Nb14RhZn (Cmmm) was studied in r2SCAN, where its ε″ (interband, 0.5 eV) equals 144, its ε″ (interband, 0.75 eV) equals 85, its ε″ (interband, 1 eV) equals 58, its ε″ (interband, 1.25 eV) equals 41, its ε″ (interband, 1.5 eV) equals 35 and its ε″ (interband, 2 eV) equals 25.
Pd2AuSe3 (P-3m1) was studied in r2SCAN, where its ε″ (interband, 3 eV) equals 11 and its ε″ (interband, 5 eV) equals 4.5.
Within r2SCAN, HfNbGa2 (Amm2) is found to have an ε″ (interband, 3 eV) of 13 and an ε″ (interband, 5 eV) of 10.
Within r2SCAN, Mg2ZrZn4 (Immm) is found to have an ε″ (interband, 3 eV) of 16 and an ε″ (interband, 5 eV) of 5.6.